{"compound": "Ta3AlB8", "space_group": "P6/mmm", "method": "MS0", "D(E) averaged from about 0.4 eV below to about 0.4 eV above E_F [states/eV per atom]": 0.234}
{"compound": "Ti5Si2Bi", "space_group": "Fmmm", "system": "point defect As_Si, substituted fraction x = 1/8", "method": "DFT (PBEsol)", "D(E) averaged from about 0.4 eV below to about 0.4 eV above E_F [states/eV per atom]": 0.974}
{"compound": "Zr5Co2Ga", "space_group": "I4/mcm", "system": "Pb substituting for Ga, 1 in 4", "method": "optB88-vdW", "D(E) averaged from about 0.4 eV below to about 0.4 eV above E_F [states/eV per atom]": 1.221}
{"compound": "Fe4ZnGa3Al4", "space_group": "Imm2", "method": "HSE06 hybrid DFT", "D(E) averaged from about 0.4 eV below to about 0.4 eV above E_F [states/eV per atom]": 0.208}
{"compound": "C15 TiCo2", "space_group": "Fd-3m", "system": "Ce substituting for Ti, 1 in 8", "method": "rSCAN", "D(E) averaged from about 0.4 eV below to about 0.4 eV above E_F [states/eV per atom]": 1.339}
{"compound": "Ti8PbGe3", "space_group": "Imm2", "system": "at 2.5 GPa", "method": "r2SCAN meta-GGA", "D(E) averaged from about 0.4 eV below to about 0.4 eV above E_F [states/eV per atom]": 0.717}
{"compound": "CuNiO2", "space_group": "Pmmm", "system": "SL with (m, n) = (1, 1)", "method": "r2SCAN meta-GGA", "D(E) averaged from about 0.4 eV below to about 0.4 eV above E_F [states/eV per atom]": 0.464, "Voigt–Reuss–Hill shear modulus [GPa]": 40.38, "Young's modulus (Voigt–Reuss–Hill average) [GPa]": 112.9, "Voigt-Reuss-Hill Poisson ratio ν_VRH": 0.398, "longitudinal sound velocity v_l (polycrystalline) [km s⁻¹]": 6.166, "polycrystalline transverse sound velocity [km s⁻¹]": 2.541}
{"compound": "BaSrCa2N8", "space_group": "P2", "method": "HSE03", "D(E) averaged from about 0.4 eV below to about 0.4 eV above E_F [states/eV per atom]": 0.391, "maximum zone-centre vibrational frequency of the computational cell [cm^-1]": 1669}
{"compound": "SrMgIrGe2", "space_group": "I-4m2", "system": "point defect Ge_i^×, 25-atom simulation cell", "method": "r2SCAN+SOC", "D(E) averaged from about 0.4 eV below to about 0.4 eV above E_F [states/eV per atom]": 0.421}
{"compound": "SrAg6Zn6", "space_group": "C2/m", "system": "point defect Vac_Zn^× (site 1 of 3), 26-atom simulation cell", "method": "DFT (PBEsol)", "D(E) averaged from about 0.4 eV below to about 0.4 eV above E_F [states/eV per atom]": 0.342}
{"compound": "Ti3AgAl4", "space_group": "P2/m", "method": "HSE06 hybrid DFT", "D(E) averaged from about 0.4 eV below to about 0.4 eV above E_F [states/eV per atom]": 0.518}
{"compound": "RhIn2", "space_group": "P4/mmm", "method": "vdW-DF-cx", "D(E) averaged from about 0.4 eV below to about 0.4 eV above E_F [states/eV per atom]": 0.505}
{"compound": "VMo2TaS8", "space_group": "Pmm2", "system": "+3% shear strain between [010] and [100]", "method": "DFT-LDA", "D(E) averaged from about 0.4 eV below to about 0.4 eV above E_F [states/eV per atom]": 0.533}
{"compound": "SnGe4C7", "space_group": "P3m1", "method": "r2SCAN meta-GGA", "D(E) averaged from about 0.4 eV below to about 0.4 eV above E_F [states/eV per atom]": 0.164}
{"compound": "ZrNb2MoS8", "space_group": "Cm", "method": "optPBE-vdW", "D(E) averaged from about 0.4 eV below to about 0.4 eV above E_F [states/eV per atom]": 0.562}
{"compound": "hexagonal Sb2Te", "method": "rVV10", "remark": "doubtful", "D(E) averaged from about 0.4 eV below to about 0.4 eV above E_F [states/eV per atom]": 0.161}
{"compound": "CoNi3Cu2Al6", "space_group": "Amm2", "system": "point defect Ga_Al (next to 6 Al, 2 Cu and 6 Ni), substituted fraction x = 1/12", "method": "HSE06 hybrid DFT", "D(E) averaged from about 0.4 eV below to about 0.4 eV above E_F [states/eV per atom]": 0.253}
{"compound": "A15 Mo3Pt", "system": "point defect Ir_Pt, 25% Ir-doped", "method": "DFT (PBEsol)", "remark": "doubtful", "D(E) averaged from about 0.4 eV below to about 0.4 eV above E_F [states/eV per atom]": 1.024}
{"compound": "MgY2Al", "space_group": "P4/mmm", "system": "point defect Zn_Al, substituted fraction x = 1/8", "method": "r2SCAN+SOC", "D(E) averaged from about 0.4 eV below to about 0.4 eV above E_F [states/eV per atom]": 0.686}
{"compound": "Co4NiCu2", "space_group": "R3m", "system": "point defect Ir_Co (next to 6 Co, 3 Cu and 3 Ni), 25% Ir-doped", "method": "r2SCAN meta-GGA", "D(E) averaged from about 0.4 eV below to about 0.4 eV above E_F [states/eV per atom]": 0.814, "spin polarization around the Fermi energy [%]": -51.36, "net spin magnetisation per cell [μB]": 6.719, "largest local magnetic moment (spin contribution) [μB]": 1.974}
{"compound": "HfPdZn4", "space_group": "P6/mmm", "system": "point defect N_i^×, 36-atom simulation cell", "method": "HSE12s", "D(E) averaged from about 0.4 eV below to about 0.4 eV above E_F [states/eV per atom]": 0.256}
{"compound": "Sr3Sc2ZrO9", "space_group": "P-3m1", "system": "same cell size and shape as Ba3Sc2ZrO9", "method": "DFT (PBEsol)", "D(E) averaged from about 0.4 eV below to about 0.4 eV above E_F [states/eV per atom]": 0.747}
{"compound": "Ba2PtPdGa6", "space_group": "R-3m", "system": "point defect Al_Ga, substituted fraction x = 1/18", "method": "r2SCAN meta-GGA", "D(E) averaged from about 0.4 eV below to about 0.4 eV above E_F [states/eV per atom]": 0.258}
{"compound": "Ga2Sn4BiAs", "space_group": "I-4", "method": "r2SCAN meta-GGA", "D(E) averaged from about 0.4 eV below to about 0.4 eV above E_F [states/eV per atom]": 0.094, "Voigt–Reuss–Hill shear modulus [GPa]": 24.96, "Young's modulus (Voigt–Reuss–Hill average) [GPa]": 63.34, "GaSn2Bi–GaSn2As mixing energy (I-42d endmembers as reference) [meV per atom]": 13.83, "Voigt-Reuss-Hill Poisson ratio ν_VRH": 0.269, "longitudinal sound velocity v_l (polycrystalline) [km s⁻¹]": 3.648}